compound  case  functional  ΔE_ads(OH) at the HSE06 level [eV]
ilmenite-type NiTiO3(0001)  slab: large  the study of adsorption in HSE06 (starting from r2SCAN's structures)  1.39